With DFT-r2SCAN, we obtain for Eu₂Pb₂O₇ pyrochlore a VB effective density of states at room temperature of 7.3e+20 per cm³, an energy offset ΔE to the next same-spin valence band of 0.00 eV and a depth of the opposite-spin valence-band top below the VBM of 0.16 eV.
Calculations on monoclinic Pu₂AgK₃S₆ [No. 12] with r2SCAN+rVV10 yield a VB effective density of states at room temperature of 3.1e+20 per cm³, an energy offset ΔE to the next same-spin valence band of 0.04 eV and a depth of the opposite-spin valence-band top below the VBM of 0.33 eV.
Calculations on monoclinic LiVO₄C [No. 14] with r2SCAN+U yield a VB effective density of states at room temperature of 1.5e+21 per cm³, an energy offset ΔE to the next same-spin valence band of 0.00 eV and a depth of the opposite-spin valence-band top below the VBM of 1.60 eV.
Calculations on rhombohedral CrF₃·3H₂O [No. 160] with r2SCAN+U+rVV10 yield a VB effective density of states at room temperature of 9.4e+20 per cm³, an energy offset ΔE to the next same-spin valence band of 0.19 eV and a depth of the opposite-spin valence-band top below the VBM of 1.63 eV.